orthorhombic copper aluminum selenide (CuAlSe2) (Pmn21)
functional: DFT-PBEsol
conventional cell volume: 172.1 Å³
number of atoms in the cell: 8
volume per atom: 21.52 Å³

tetragonal Ni2RhPt (P4/mmm)
functional: DFT-r2SCAN
volume of the conventional unit cell (4 atoms): 51.20 Å³

cubic V6PtAl (Pm-3)
functional: AM05
cell volume (8 atoms): 106.9 Å³
volume per atom: 13.37 Å³

monoclinic SrMgCdInSn (C2)
functional: rMS-RPBEl
volume of the conventional unit cell (Z = 2): 282.3 Å³

YSc2InN4 (I-4m2)
functional: DFT-PBEsol
volume of the unit cell (16 atoms): 197.6 Å³

rhombohedral Ru2Cu (R32)
functional: optB88-vdW
unit cell volume (hexagonal axes): 239.6 Å³
number of formula units Z: 6
volume per atom: 13.31 Å³

Ca2Li3Ga (Cm)
functional: DFT-HSE06
unit cell volume (12 atoms): 302.1 Å³

monoclinic GaAl5As6 (C2/m)
functional: PET-OMat-S (machine-learned potential)
unit cell volume (24 atoms): 454.9 Å³

monoclinic ordered In0.5Ga0.5As (Cm)
functional: SG4
unit-cell volume (16 atoms): 404.1 Å³

AgIn2Se4 (I-4)
functional: r²SCAN+rVV10
unit cell volume: 382.1 Å³
number of formula units Z: 2
volume per atom: 27.29 Å³

monoclinic Rb4Mg4RhBi3 (C2/m)
functional: DFT-r2SCAN
unit cell volume: 1642 Å³
number of formula units Z: 4

rhombohedral AuBiNH (R3m)
functional: vdW-DF
unit-cell volume (hexagonal axes): 215.4 Å³
number of atoms in the cell: 12
volume per atom: 17.95 Å³

L12 HfRh3
functional: DFT-r2SCAN
cell volume V: 60.04 Å³
number of formula units Z: 1

cubic Hf4CN3 (Pm-3m)
functional: SCAN
cell volume V (Z = 1): 92.59 Å³

ZrRuAg2 (P4/mmm)
functional: vdW-DF-cx
cell volume (4 atoms): 66.81 Å³
volume per atom: 16.70 Å³

Zn2SnTe4 (P-42m)
functional: DFT-PBEsol
unit cell volume (Z = 1): 216.0 Å³

rhombohedral NiGeO3 (R32)
functional: rigid-ion Morse (force field)
volume of the unit cell (hexagonal axes, 30 atoms): 289.7 Å³

Mo2C (P-3m1)
functional: DFT-PBEsol
cell volume V (3 atoms): 36.80 Å³

Ge9As (R3m)
functional: r²SCAN+rVV10
volume of the conventional unit cell (hexagonal axes): 1354 Å³
number of atoms in the cell: 60

cubic IrPS (P213)
functional: DFT-r2SCAN
volume of the unit cell (12 atoms): 182.0 Å³
volume per atom: 15.17 Å³

monoclinic Y2Os3B5 (C2)
functional: DFT-r2SCAN
unit cell volume: 273.8 Å³
number of formula units Z: 2

rhombohedral TaNbMo3 (R3m)
functional: DFT-PBEsol
unit cell volume (hexagonal axes): 242.2 Å³
number of formula units Z: 3

cubic ordered Cs0.75Rb0.25H (Pm-3m)
functional: DFT-r2SCAN
volume of the unit cell (8 atoms): 248.5 Å³

triclinic Zr8Nb7InC16 (P-1)
functional: DFT-r2SCAN
volume of the conventional unit cell (32 atoms): 391.4 Å³